| Formula | Symmetry | System | Theory | 300 K emission peak width (FWHM) for capture of a CBM electron by the +1 charge state [eV] |
|---|---|---|---|---|
| HgZnSe₂ | #33 | Se self-interstitial | r2SCAN+rVV10 with HSE06 band edges | 0.32 |